Rb2MnI4 [I4/mmm], (001)-plane biaxial strain: -1.5% by HSE => (001) out-of-plane strain 1.099 %
SrSi6 [Cmcm] by r²SCAN => formation enthalpy -0.08 eV/atom
BaB2Se6 [Cmce] by r2SCAN+rVV10 => theoretical density 4.71 g/cm3, formation energy ΔEcp relative to the most competing phases 6 meV/atom, crystal binding energy relative to isolated atoms 4.14 eV/atom
Ti6NSe2 [C2/m] by r²SCAN => bulk modulus K 153 GPa
NaTlCaCl6 [P-31c] by r2SCAN+rVV10 => ΔE(VB1–VB2) 0.00 eV
Ba6PdN2 [C2/m] by r2SCAN+rVV10 => magnetic moment 0.06 μB per atom
Na2Pb3S4 [C2/m] by r2SCAN+rVV10 => formation enthalpy -0.83 eV/atom
CaRe2O8 (calcium perrhenate) [P-3] by r²SCAN => average volume per atom 16.5 A^3/atom
Y2Bi [P4/nmm] by r2SCAN+rVV10 => bulk modulus K 60 GPa
Ca3Pt8Sb [R3m] by r²SCAN => g(EF) 0.52 per eV per atom
SrEuTiO4 [I4mm] by r²SCAN => E_hull 0.0 meV/atom, crystal binding energy relative to isolated atoms 6.22 eV/atom, theoretical density 6.21 g/cm3
Pt5GaP [P4/mmm] by GGA-PBEsol => lowest Γ-point phonon frequency excluding acoustic modes (imaginary reported as negative) 61.22 1/cm
Ni3PdTe8 [C2/m] by r2SCAN+rVV10 => absorptive part of the interband relative permittivity at 3 eV 8.3, absorptive part of the interband relative permittivity at 5 eV 5.4
Ba2Zn3F10 [C2/m] by r2SCAN shifted to the HSE06 gap => E_onset (direct absorption, α = 1/μm) 8.04 eV, computed energy difference ΔE (absorption onset minus band gap) 1.03 eV, E_onset (direct absorption, α = 10/μm) 8.77 eV, direct absorption coefficient at 589 nm 0.00 per μm, theoretical maximum power conversion efficiency of a 0.5 μm thick solar cell from direct absorption 0.0 %
K3InBr6 [P2_1/c] by r2SCAN+rVV10 => formation enthalpy -1.61 eV/atom
CdSnO3 (cadmium metastannate) [P2_1/m], uniaxially strained by -2.25% along [010] by WC => energy difference ΔE with respect to the unstrained lattice 4.005 meV/atom, σ_uniaxial (tensile > 0) -3.767 GPa